r2SCAN+U predicts that magnesium manganese tin oxide (MgMnSnO4) in Imma has a constant-volume heat capacity at 50 K of 14.7 J/(mol K), a constant-volume heat capacity at 100 K of 48.3 J/(mol K), a constant-volume heat capacity at 200 K of 105.7 J/(mol K), a constant-volume heat capacity at 298 K of 135.1 J/(mol K), a constant-volume heat capacity at 600 K of 163.1 J/(mol K) and a constant-volume heat capacity at 1000 K of 170.1 J/(mol K). r2SCAN+rVV10 predicts that InCdPSe in R3m has a constant-volume heat capacity at 50 K of 36.8 J/(mol K), a constant-volume heat capacity at 100 K of 64.0 J/(mol K), a constant-volume heat capacity at 200 K of 86.4 J/(mol K), a constant-volume heat capacity at 298 K of 93.2 J/(mol K), a constant-volume heat capacity at 600 K of 98.0 J/(mol K) and a constant-volume heat capacity at 1000 K of 99.2 J/(mol K).